Simulation summary

Formula; Symmetry; System; Method; Remark; Result
UO3; P212121; (520) surface; DFT (r2SCAN); -; surface energy 0.7 J/m²
In2PtAg; P4/mmm; -; DFT (r2SCAN); -; average volume per atom 19 Å³/atom
LiH3As2O7; C2/m; -; DFT (r2SCAN); -; average volume per atom 10 Å³/atom
antipovite (Cu5O2(PO4)2); -; -; DFT (r2SCAN); -; "ratio of bulk modulus to shear modulus 1.83; P-wave velocity VP 5.33 km s⁻¹; vt 2.99 km s⁻¹; average sound speed v_avg 3.33 km s⁻¹; Debye characteristic temperature 441 K; κph,min 1.2 W m⁻¹ K⁻¹"
O-terminated diamond(111)/Sc3In interface; -; -; r²SCAN with HSE06 band edges; this method failed its lab check; "n-SBH 4.03 eV; p-SBH 1.26 eV"
AgInTeS; I212121; -; HSEsol; -; "calculated min. direct gap 1.08 eV; density 5.67 g/cm3; E_compound − E_competing phases 32 meV/atom"
Sc3Ir; Pnma; -; DFT (r2SCAN); -; E_f -0.7 eV atom⁻¹
ZrNi2In5; I4/mmm; -; DFT (r2SCAN); -; "Vzz at the Zr nucleus -0.39 ×10²¹ V/m²; quadrupole asymmetry parameter for zirconium 0.00; abs(CQ) for Zr 1.67 MHz; frequency of the uppermost Zr NQR line 0.502 MHz; Vzz at the Ni nucleus -0.07 ×10²¹ V/m²; quadrupole asymmetry parameter for nickel 0.00"